r2SCAN predicts that Ca₃InGa₂ (P4/mmm) has a magnitude of the Ga quadrupole coupling constant of 2.27 MHz and a max. NQR freq. (Ga) of 1.14 MHz.

r2SCAN predicts that Sr₂CaAg₂Al₇ (R3̄m) has a magnitude of the Ca quadrupole coupling constant of 1.41 MHz, a max. NQR freq. (Ca) of 0.302 MHz, an EFG Vzz (Ag) of -4.70 ×10²¹ V/m² and an electric field gradient asymmetry η at the silver nucleus of 0.00.

r2SCAN predicts that Zr2Ni2Zn (Immm) has a magnitude of the Ni quadrupole coupling constant of 15.0 MHz, a max. NQR freq. (Ni) of 8.14 MHz, an EFG Vzz (Zn) of 6.65 ×10²¹ V/m², an electric field gradient asymmetry η at the zinc nucleus of 0.63, a magnitude of the Zn quadrupole coupling constant of 19.6 MHz and a max. NQR freq. (Zn) of 5.51 MHz.

r2SCAN predicts that TaVSi (P4/nmm) has a magnitude of the V quadrupole coupling constant of 2.34 MHz, a max. NQR freq. (V) of 0.500 MHz, an EFG Vzz (Si) of -0.79 ×10²¹ V/m² and an electric field gradient asymmetry η at the silicon nucleus of 0.00.

r2SCAN predicts that ordered Mg₀.₅Zn₁.₅Cu (Cmcm) has a magnitude of the Cu quadrupole coupling constant of 17.7 MHz and a max. NQR freq. (Cu) of 8.92 MHz.

r2SCAN predicts that Sr₂Cu₃ZnSb₄ (P4̄m2) has a magnitude of the Zn quadrupole coupling constant of 3.73 MHz and a max. NQR freq. (Zn) of 1.12 MHz.

r2SCAN predicts that EuHf(BO₃)₂ (R3̄) has a magnitude of the Hf quadrupole coupling constant of 328 MHz, a max. NQR freq. (Hf) of 70.3 MHz, an EFG Vzz (B) of 2.71 ×10²¹ V/m², an electric field gradient asymmetry η at the boron nucleus of 0.00, a magnitude of the B quadrupole coupling constant of 2.66 MHz and a max. NQR freq. (B) of 1.33 MHz.

r2SCAN+rVV10 predicts that GaOF (Pmmn) has a magnitude of the O quadrupole coupling constant of 2.69 MHz, a max. NQR freq. (O) of 0.802 MHz, an EFG Vzz (F) of 9.59 ×10²¹ V/m² and an electric field gradient asymmetry η at the fluorine nucleus of 0.91.

r2SCAN+rVV10 gives RbK₂Au₃P₂ (R3̄m) a magnitude of the K quadrupole coupling constant of 0.331 MHz, a max. NQR freq. (K) of 0.165 MHz, an EFG Vzz (P) of -0.97 ×10²¹ V/m² and an electric field gradient asymmetry η at the phosphorus nucleus of 0.00.

r2SCAN gives KNa₂AgO₂ (Pnnm) a magnitude of the O quadrupole coupling constant of 5.25 MHz and a max. NQR freq. (O) of 1.56 MHz.

r2SCAN predicts that Sc₆GeSb₂Se₃ (C2/m) has a magnitude of the Sb quadrupole coupling constant of 9.43 MHz and a max. NQR freq. (Sb) of 2.83 MHz.

r2SCAN+rVV10 predicts that K2ThCl8 (C2/m) has a magnitude of the Th quadrupole coupling constant of 738 MHz and a max. NQR freq. (Th) of 199 MHz.